Calculated properties

| crystal | space group | method | result |
|---|---|---|---|
| TiV2N | P4/nmm | PET-OMat-S (machine-learned potential) | minimum optical phonon frequency ω_min at the Γ point (imaginary modes negative) 112.9 cm^-1 |
| BaCu2Au3 | P6/mmm | r²SCAN | unscreened free-electron (Drude) plasma energy 4.99 eV; lowest principal unscreened plasma frequency 4.24 eV; Q_LSP (−ε′/ε″) at 633 nm 0.95; solar absorptance of an opaque sample 32 %; luminous transmittance of a 10 nm thick film 45 %; hyperbolic window width 0.00 eV |
| CsPuVCl6 | P312 | r2SCAN+U | net magnetic moment μ 0.00 μB per atom |
| Sr3CaMn2O5S2 | I-4m2 | r²SCAN | Bader volume averaged over Sr sites 16.6 Å^3; Bader volume averaged over Ca sites 15.2 Å^3; Bader volume averaged over Mn sites 8.6 Å^3; Bader volume averaged over O sites 12.7 Å^3; Bader volume averaged over S sites 34.7 Å^3 |